Computed values

Crystal & Space group & Method & Result \\
\hline
Cu2Zn7 & P-31m & DFT (r2SCAN) & stiffness coefficient c$_{11}$ 149 GPa; stiffness coefficient c$_{12}$ 97.0 GPa; stiffness coefficient c$_{13}$ 71.0 GPa; stiffness coefficient c$_{33}$ 198 GPa; stiffness coefficient c$_{44}$ 25.7 GPa; stiffness coefficient c$_{15}$ 5.0 GPa \\
monoclinic Zn$_3$Cu$_2$Ba$_2$ & C2/m, No. 12 & DFT (r2SCAN) & stiffness coefficient c$_{44}$ 39.8 GPa; stiffness coefficient c$_{55}$ 16.9 GPa; stiffness coefficient c$_{66}$ 6.6 GPa; stiffness coefficient c$_{15}$ -8.4 GPa; stiffness coefficient c$_{25}$ 3.1 GPa; stiffness coefficient c$_{35}$ 5.7 GPa \\
orthorhombic Pt$_3$RhY$_4$ & Pmm2, No. 25 & DFT (r2SCAN) & stiffness coefficient c$_{11}$ 127 GPa; stiffness coefficient c$_{12}$ 101 GPa; stiffness coefficient c$_{13}$ 67.4 GPa; stiffness coefficient c$_{22}$ 137 GPa; stiffness coefficient c$_{23}$ 110 GPa; stiffness coefficient c$_{33}$ 165 GPa \\
orthorhombic Zn$_5$Ba & Cmcm, No. 63 & DFT (r2SCAN) & stiffness coefficient c$_{44}$ 45.7 GPa; stiffness coefficient c$_{55}$ 32.1 GPa; stiffness coefficient c$_{66}$ 32.5 GPa \\
monoclinic PrSbO$_4$ & P2$_1$/c, No. 14 & DFT (r2SCAN) & stiffness coefficient c$_{46}$ -2.9 GPa \\
monoclinic C$_{13}$H$_{13}$OP & Pc, No. 7 & r2SCAN+rVV10 & stiffness coefficient c$_{11}$ 32.5 GPa; stiffness coefficient c$_{12}$ 8.9 GPa; stiffness coefficient c$_{13}$ 6.8 GPa; stiffness coefficient c$_{22}$ 20.5 GPa; stiffness coefficient c$_{23}$ 10.0 GPa; stiffness coefficient c$_{33}$ 14.8 GPa \\
orthorhombic AlTmSi & Cmcm, No. 63 & DFT (r2SCAN) & stiffness coefficient c$_{44}$ 64.6 GPa; stiffness coefficient c$_{55}$ 56.7 GPa; stiffness coefficient c$_{66}$ 97.8 GPa \\
triclinic Ti$_2$ON$_2$ & P1, No. 1 & DFT (r2SCAN) & stiffness coefficient c$_{24}$ -1.1 GPa; stiffness coefficient c$_{25}$ -1.2 GPa; stiffness coefficient c$_{26}$ -2.1 GPa; stiffness coefficient c$_{34}$ 0.7 GPa; stiffness coefficient c$_{35}$ 0.8 GPa; stiffness coefficient c$_{36}$ -0.1 GPa \\
tetragonal Au$_3$Ni & P4/mmm, No. 123 & DFT (r2SCAN) & stiffness coefficient c$_{11}$ 184 GPa; stiffness coefficient c$_{12}$ 143 GPa; stiffness coefficient c$_{13}$ 156 GPa; stiffness coefficient c$_{33}$ 178 GPa; stiffness coefficient c$_{44}$ 60.8 GPa; stiffness coefficient c$_{66}$ 53.8 GPa \\
rhombohedral NbFeNi$_2$O$_6$ & R3, No. 146 & r2SCAN+U & stiffness coefficient c$_{11}$ 313 GPa; stiffness coefficient c$_{12}$ 147 GPa; stiffness coefficient c$_{13}$ 134 GPa; stiffness coefficient c$_{33}$ 281 GPa; stiffness coefficient c$_{44}$ 69.9 GPa; stiffness coefficient c$_{14}$ 7.2 GPa \\
monoclinic Sr$_2$AsH & P2$_1$/c, No. 14 & r2SCAN+rVV10 & stiffness coefficient c$_{11}$ 58.7 GPa; stiffness coefficient c$_{12}$ 32.3 GPa; stiffness coefficient c$_{13}$ 15.5 GPa; stiffness coefficient c$_{22}$ 89.0 GPa; stiffness coefficient c$_{23}$ 24.3 GPa; stiffness coefficient c$_{33}$ 61.0 GPa \\
hexagonal AuCuIrMg$_3$Y$_3$ & P$\bar{6}$, No. 174 & DFT (r2SCAN) & stiffness coefficient c$_{11}$ 100 GPa; stiffness coefficient c$_{12}$ 52.6 GPa; stiffness coefficient c$_{13}$ 68.0 GPa; stiffness coefficient c$_{33}$ 100 GPa; stiffness coefficient c$_{44}$ 33.6 GPa \\